Computed values

Task: estimate the DFT (r2SCAN) result for SnSiGe₂ in Pmm2, No. 25.
Answer: volume of the unit cell (4 atoms) 99.65 Å³

Task: estimate the DFT (PBE) result for A15 Nb₃Ir.
Answer: volume of the unit cell (8 atoms) 137.7 Å³ and volume per atom 17.21 Å³

Q: What does r2SCAN+SOC give for Mg₃PCl₃ in Pm, No. 6?
A: The volume of the unit cell (Z = 1) is 191.2 Å³.

Q: What does rev-vdW-DF2 give for CsCl-type PdAl?
A: The volume of the unit cell (2 atoms) is 28.96 Å³ and the volume per atom is 14.48 Å³.

Q: What does r2SCAN+SOC give for CaIn₄Zn₂ in I4/mmm, No. 139?
A: The volume of the unit cell (Z = 2) is 328.9 Å³ and the volume per atom is 23.50 Å³.

Task: estimate the DFT (r2SCAN) result for NpRu₂RhB₂ in Cmmm, No. 65.
Answer: volume of the unit cell 156.8 Å³ and number of formula units Z 2

Task: estimate the r2SCAN+rVV10 result for Cu3AsSe4 in Pmn21.
Answer: volume of the unit cell (Z = 2) 337.0 Å³

Task: estimate the PET-OMat-S+D3(BJ) (machine-learned potential) result for CsRbMnH₆ in F-43m, No. 216.
Answer: volume of the unit cell (Z = 4) 659.9 Å³

Q: What does PET-MAD-S 1.6+D3(BJ) (machine-learned potential) give for Ca₂MgPAs in Cmc2₁, No. 36?
A: The volume of the unit cell (20 atoms) is 477.5 Å³.

Task: estimate the DFT-LDA result for AlN in P-6m2, No. 187.
Answer: volume of the unit cell (2 atoms) 17.22 Å³

Q: What does EAM (force field) give for Fe₉PtPd₂ in P-3m1, No. 164?
A: The volume of the unit cell is 149.0 Å³ and the number of atoms in the cell is 12.

Q: What does MACE-MPA-0 (machine-learned potential) give for LaFe₂PN in Cmcm, No. 63?
A: The volume of the unit cell is 266.3 Å³ and the number of formula units Z is 4.

Q: What does DFT (r2SCAN) give for KBaSb in F-43m?
A: The volume of the unit cell (12 atoms) is 560.9 Å³.

Task: estimate the MACE-MPA-0 (machine-learned potential) result for SrVCoP2 in I-4m2.
Answer: volume of the unit cell (10 atoms) 179.8 Å³ and volume per atom 17.98 Å³

Q: What does hybrid DFT (HSE06) give for ZrVC in P2₁/m, No. 11?
A: The volume of the unit cell is 84.68 Å³, the number of atoms in the cell is 6 and the volume per atom is 14.11 Å³.

Task: estimate the MS1 result for L21 TiCo₂Ge.
Answer: volume of the unit cell (Z = 4) 195.6 Å³

Task: estimate the optB86b-vdW result for LaYRu₂Si₂ in P4mm, No. 99.
Answer: volume of the unit cell (Z = 1) 120.7 Å³ and volume per atom 20.11 Å³

Task: estimate the DFT (r2SCAN) result for chalcopyrite CuAlS2 in I-42d.
Answer: volume of the unit cell 293.2 Å³ and number of formula units Z 4

Q: What does DFT (PBEsol) give for AgIn3Sb2Te2 in P-4m2?
A: The volume of the unit cell is 271.0 Å³ and the number of formula units Z is 1.

Task: estimate the DFT (r2SCAN) result for ZnAs in Pbca.
Answer: volume of the unit cell 310.9 Å³, number of atoms in the cell 16 and volume per atom 19.43 Å³

Task: estimate the DFT (PBE) result for TaW₂ in I4/mmm, No. 139.
Answer: volume of the unit cell (6 atoms) 100.3 Å³ and volume per atom 16.71 Å³

Task: estimate the DFT (PBE) result for Cs2NaCl3 in P-3m1.
Answer: volume of the unit cell 223.5 Å³ and number of atoms in the cell 6

Task: estimate the optPBE-vdW result for Hf₈Co₂MgAg in I4/mmm, No. 139.
Answer: volume of the unit cell 471.0 Å³, number of formula units Z 2 and volume per atom 19.63 Å³

Q: What does PET-OMat-S (machine-learned potential) give for Cs₆GaBAs₄ in C2, No. 5 (remark: doubtful: it relaxed to a cell whose proportions differ from the given one's by over 8%)?
A: The volume of the unit cell is 1065 Å³ and the number of formula units Z is 2.